{"formula": "tetragonal YV₂Ru₂", "sg": "I4/mmm", "xc": "r2SCAN", "net magnetization [μB per atom]": 0.0}